formula	symmetry	functional	result
MgTiO3	Pm-3m	r2SCAN	volume of the conventional unit cell (Z = 1) 55.17 Å³
Cs2VFeF8	P2/c	PBE+U	volume of the conventional unit cell (Z = 2) 421.0 Å³; volume per atom 17.54 Å³